First-principles data

According to BEEF-vdW, Au2 Ba1 Pd1 (space group R3̄m) has a cell volume (hexagonal axes, 12 atoms) of 321.5 Å³.

According to r²SCAN+rVV10, Br24 Cl12 Li1 Sr12 Tl11 (space group Cm) has a cell volume of 3950 Å³, a number of atoms in the cell of 120 and a volume per atom of 32.92 Å³.